Computed values

compound	symmetry	theory	remark	result
Rh2UO6	P4_2/mnm	DFT (r2SCAN)	-	κ_lat along the a axis at room temperature from the phonon Boltzmann equation in r2SCAN 21.04 W m-1 K-1; κph(300 K) parallel to b from the Peierls–Boltzmann equation at the r²SCAN level 21.04 W m-1 K-1; c-axis phonon thermal conductivity κph at room temperature (Boltzmann transport equation, r²SCAN meta-GGA) 23.51 W m-1 K-1; κ-weighted median phonon MFP (r2SCAN, BTE, 300 K) 78.2 nm; isotope-pure κph at room temperature, averaged over directions (BTE, r2SCAN) 21.93 W m-1 K-1; four-phonon (4ph) share of scattering among the phonons responsible for heat transport at room temperature from the Peierls–Boltzmann equation in r2SCAN 2.7 %
Ca6ZrSe8	Fm-3m	DFT (r2SCAN)	-	κ_lat along the a axis at room temperature from the phonon Boltzmann equation in r2SCAN 4.08 W m-1 K-1; κph(300 K) parallel to b from the Peierls–Boltzmann equation at the r²SCAN level 4.08 W m-1 K-1; c-axis phonon thermal conductivity κph at room temperature (Boltzmann transport equation, r²SCAN meta-GGA) 4.08 W m-1 K-1; κ-weighted median phonon MFP (r2SCAN, BTE, 300 K) 24.0 nm; isotope-pure κph at room temperature, averaged over directions (BTE, r2SCAN) 4.20 W m-1 K-1; four-phonon (4ph) share of scattering among the phonons responsible for heat transport at room temperature from the Peierls–Boltzmann equation in r2SCAN 7.4 %
BaTe2	I4/mcm	DFT (r2SCAN)	-	κ_lat along the a axis at room temperature from the phonon Boltzmann equation in r2SCAN 1.42 W m-1 K-1; κph(300 K) parallel to b from the Peierls–Boltzmann equation at the r²SCAN level 1.42 W m-1 K-1; c-axis phonon thermal conductivity κph at room temperature (Boltzmann transport equation, r²SCAN meta-GGA) 1.39 W m-1 K-1; κ-weighted median phonon MFP (r2SCAN, BTE, 300 K) 9.4 nm; isotope-pure κph at room temperature, averaged over directions (BTE, r2SCAN) 1.42 W m-1 K-1; four-phonon (4ph) share of scattering among the phonons responsible for heat transport at room temperature from the Peierls–Boltzmann equation in r2SCAN 10.0 %
ordered In0.875Al0.125P	F-43m	DFT (r2SCAN)	-	κ_lat along the a axis at room temperature from the phonon Boltzmann equation in r2SCAN 36.78 W m-1 K-1; κph(300 K) parallel to b from the Peierls–Boltzmann equation at the r²SCAN level 36.78 W m-1 K-1; c-axis phonon thermal conductivity κph at room temperature (Boltzmann transport equation, r²SCAN meta-GGA) 36.78 W m-1 K-1; κ-weighted median phonon MFP (r2SCAN, BTE, 300 K) 504.9 nm; isotope-pure κph at room temperature, averaged over directions (BTE, r2SCAN) 37.12 W m-1 K-1; four-phonon (4ph) share of scattering among the phonons responsible for heat transport at room temperature from the Peierls–Boltzmann equation in r2SCAN 17.0 %
double perovskite Ca3WO6	-	DFT (r2SCAN)	-	κ_lat along the a axis at room temperature from the phonon Boltzmann equation in r2SCAN 2.81 W m-1 K-1; κph(300 K) parallel to b from the Peierls–Boltzmann equation at the r²SCAN level 2.62 W m-1 K-1; c-axis phonon thermal conductivity κph at room temperature (Boltzmann transport equation, r²SCAN meta-GGA) 2.73 W m-1 K-1; κ-weighted median phonon MFP (r2SCAN, BTE, 300 K) 19.9 nm; isotope-pure κph at room temperature, averaged over directions (BTE, r2SCAN) 2.75 W m-1 K-1; four-phonon (4ph) share of scattering among the phonons responsible for heat transport at room temperature from the Peierls–Boltzmann equation in r2SCAN 17.3 %
ZnBeSe2	I-42d	DFT (r2SCAN)	-	κ_lat along the a axis at room temperature from the phonon Boltzmann equation in r2SCAN 17.76 W m-1 K-1; κph(300 K) parallel to b from the Peierls–Boltzmann equation at the r²SCAN level 17.76 W m-1 K-1; c-axis phonon thermal conductivity κph at room temperature (Boltzmann transport equation, r²SCAN meta-GGA) 18.15 W m-1 K-1; κ-weighted median phonon MFP (r2SCAN, BTE, 300 K) 170.5 nm; isotope-pure κph at room temperature, averaged over directions (BTE, r2SCAN) 19.16 W m-1 K-1; four-phonon (4ph) share of scattering among the phonons responsible for heat transport at room temperature from the Peierls–Boltzmann equation in r2SCAN 7.8 %
rock salt BaTe	-	DFT (r2SCAN)	-	κ_lat along the a axis at room temperature from the phonon Boltzmann equation in r2SCAN 8.30 W m-1 K-1; κph(300 K) parallel to b from the Peierls–Boltzmann equation at the r²SCAN level 8.30 W m-1 K-1; c-axis phonon thermal conductivity κph at room temperature (Boltzmann transport equation, r²SCAN meta-GGA) 8.30 W m-1 K-1; κ-weighted median phonon MFP (r2SCAN, BTE, 300 K) 37.6 nm; isotope-pure κph at room temperature, averaged over directions (BTE, r2SCAN) 8.53 W m-1 K-1; four-phonon (4ph) share of scattering among the phonons responsible for heat transport at room temperature from the Peierls–Boltzmann equation in r2SCAN 22.0 %
Cs3BiTe3	Pnma	r2SCAN+rVV10	-	κ_lat along the a axis at room temperature from the phonon Boltzmann equation in r2SCAN 0.22 W m-1 K-1; κph(300 K) parallel to b from the Peierls–Boltzmann equation at the r²SCAN level 0.27 W m-1 K-1; c-axis phonon thermal conductivity κph at room temperature (Boltzmann transport equation, r²SCAN meta-GGA) 0.25 W m-1 K-1; κ-weighted median phonon MFP (r2SCAN, BTE, 300 K) 12.4 nm; isotope-pure κph at room temperature, averaged over directions (BTE, r2SCAN) 0.24 W m-1 K-1; four-phonon (4ph) share of scattering among the phonons responsible for heat transport at room temperature from the Peierls–Boltzmann equation in r2SCAN 11.0 %
AgCuHgSnS4	I-4	DFT (r2SCAN)	without scattering by electrons	κ_lat along the a axis at room temperature from the phonon Boltzmann equation in r2SCAN 1.06 W m-1 K-1; κph(300 K) parallel to b from the Peierls–Boltzmann equation at the r²SCAN level 1.06 W m-1 K-1; c-axis phonon thermal conductivity κph at room temperature (Boltzmann transport equation, r²SCAN meta-GGA) 0.86 W m-1 K-1; isotope-pure κph at room temperature, averaged over directions (BTE, r2SCAN) 1.00 W m-1 K-1; maximum directional lattice thermal conductivity at room temperature from the Boltzmann transport equation with r2SCAN 1.06 W m-1 K-1
Ba3CeTe7	Imm2	r2SCAN+rVV10	-	κ_lat along the a axis at room temperature from the phonon Boltzmann equation in r2SCAN 0.74 W m-1 K-1; κph(300 K) parallel to b from the Peierls–Boltzmann equation at the r²SCAN level 0.51 W m-1 K-1; c-axis phonon thermal conductivity κph at room temperature (Boltzmann transport equation, r²SCAN meta-GGA) 0.55 W m-1 K-1; κ-weighted median phonon MFP (r2SCAN, BTE, 300 K) 9.4 nm; isotope-pure κph at room temperature, averaged over directions (BTE, r2SCAN) 0.60 W m-1 K-1; four-phonon (4ph) share of scattering among the phonons responsible for heat transport at room temperature from the Peierls–Boltzmann equation in r2SCAN 17.6 %
Na3TlO2	Pnma	DFT (r2SCAN)	-	κ_lat along the a axis at room temperature from the phonon Boltzmann equation in r2SCAN 2.81 W m-1 K-1; κph(300 K) parallel to b from the Peierls–Boltzmann equation at the r²SCAN level 3.49 W m-1 K-1; c-axis phonon thermal conductivity κph at room temperature (Boltzmann transport equation, r²SCAN meta-GGA) 2.68 W m-1 K-1; κ-weighted median phonon MFP (r2SCAN, BTE, 300 K) 42.2 nm; isotope-pure κph at room temperature, averaged over directions (BTE, r2SCAN) 3.00 W m-1 K-1; four-phonon (4ph) share of scattering among the phonons responsible for heat transport at room temperature from the Peierls–Boltzmann equation in r2SCAN 6.3 %
KLa2Ga3Ge5As4O2	Pm	DFT (r2SCAN)	-	κ_lat along the a axis at room temperature from the phonon Boltzmann equation in r2SCAN 7.51 W m-1 K-1; κph(300 K) parallel to b from the Peierls–Boltzmann equation at the r²SCAN level 8.22 W m-1 K-1; c-axis phonon thermal conductivity κph at room temperature (Boltzmann transport equation, r²SCAN meta-GGA) 1.68 W m-1 K-1; κ-weighted median phonon MFP (r2SCAN, BTE, 300 K) 31.4 nm; isotope-pure κph at room temperature, averaged over directions (BTE, r2SCAN) 5.93 W m-1 K-1; four-phonon (4ph) share of scattering among the phonons responsible for heat transport at room temperature from the Peierls–Boltzmann equation in r2SCAN 7.0 %
NaBiW2O8	I-4	DFT (r2SCAN)	-	κ_lat along the a axis at room temperature from the phonon Boltzmann equation in r2SCAN 1.35 W m-1 K-1; κph(300 K) parallel to b from the Peierls–Boltzmann equation at the r²SCAN level 1.35 W m-1 K-1; c-axis phonon thermal conductivity κph at room temperature (Boltzmann transport equation, r²SCAN meta-GGA) 1.13 W m-1 K-1; κ-weighted median phonon MFP (r2SCAN, BTE, 300 K) 5.1 nm; isotope-pure κph at room temperature, averaged over directions (BTE, r2SCAN) 1.28 W m-1 K-1; four-phonon (4ph) share of scattering among the phonons responsible for heat transport at room temperature from the Peierls–Boltzmann equation in r2SCAN 12.0 %